Calculated properties

DFT (r2SCAN) predicts that Ti2Ru2CoCuAl2 (space group P-4m2) (P-4m2 order with 33% unlike pairs) has a volume per atom of 13.3 Å³/atom. AK13 gives GaInN₅ScY₂ (space group Cm) (remark: doubtful) a hole effective mass (harmonic mean over directions) of 1.424 mₑ. MACE-MPA-0 (machine-learned potential) gives BaSrMg2O8 (space group C2) (2 + 2 superlattice) a ΔH_f of -1.76 eV atom⁻¹. DFT (r2SCAN) predicts that a (0001)-oriented surface of In₂Rh₂Sn (space group P3m1) (slab: large) has a r²SCAN ΔE_ads(H) of -0.46 eV, a r²SCAN ΔE_ads(S) of -0.97 eV and a r²SCAN adsorption energy difference ΔE_H* − ΔE_S* of 0.52 eV. r²SCAN+rVV10 gives amorphous Sn57Ga33Zn10 oxide (remark: a learned potential made the glass) a harmonic lattice specific heat C_V at 500 K of 0.486 kJ/(kg K) and a harmonic lattice specific heat C_V at 600 K of 0.502 kJ/(kg K). PET-OMat-S (machine-learned potential) gives SnGe3S2Se2 (space group R3m) (-1% biaxial strain in the (0001) plane) a lowest q = 0 optical phonon frequency ν_opt (minus sign if imaginary) of 40.09 cm⁻¹. DFT (r2SCAN) gives BaMgB2O5 (space group P21/c) a G of 30.0 GPa, a modulus of elasticity of 79.3 GPa, a Poisson's ratio (μ) of 0.32, a volumetric mass density of 3.95 g/cm^3, a bulk modulus of 66.2 GPa and an A_U of 3.8. vdW-DF3-opt2 gives Y3Sc3CuSi2 (space group P-62m) a ΔH_f of -0.50 eV atom⁻¹. DFT (r2SCAN) predicts that RhPt3In2 (space group Pmc21) has an interband imaginary permittivity ε″ at 3 eV of 12 and an interband imaginary permittivity ε″ at 5 eV of 7.2. DFT (r2SCAN) gives AuPd₃Sn (space group C2/c) a volume per atom of 16.4 Å³/atom. DFT (r2SCAN) gives O₄WZn (space group P2₁/c) a ΔH_f of -2.04 eV atom⁻¹. Experiment gives O4WZn (P2/c) a formation enthalpy of -293 kcal/mol (298 K). hybrid DFT (HSE06) predicts that CoSiTi (space group P4/nmm) (under 15 GPa) (remark: without LO-TO splitting) has a highest optical phonon frequency at Γ of 484 cm⁻¹.